First-principles data

Mg4P2Te (I-4m2, no. 119) was studied in HSE06, where its unit-cell volume equals 351.3 Å³ and its number of formula units Z equals 2.
In2GaP2As (P3m1, no. 156) was studied in PBEsol, where its unit-cell volume equals 147.0 Å³ and its number of atoms in the cell equals 6.
Mg2SnS3O (Cm, no. 8) was studied in vdW-DF-cx, where its unit-cell volume (14 atoms) equals 298.2 Å³.
Within PET-OMat-S (machine-learned potential), Ti3VO8 (P-4m2, no. 115) is found to have a unit-cell volume (Z = 1) of 140.1 Å³.
Within rVV10, MgThI6 (P-31m, no. 162) is found to have a unit-cell volume (Z = 1) of 337.2 Å³.
Within PBEsol, ordered Hf0.25Zr0.5Ti0.25N (C2, no. 5) is found to have a unit-cell volume of 356.7 Å³ and a number of atoms in the cell of 32.
Ti3NiSi8 (Pm-3m, no. 221) was studied in PBE, where its unit-cell volume (Z = 1) equals 200.5 Å³ and its volume per atom equals 16.71 Å³.
Within HSE06, CdPb3Zn4Se8 (P3m1, no. 156) is found to have a unit-cell volume (Z = 1) of 463.6 Å³ and a volume per atom of 28.98 Å³.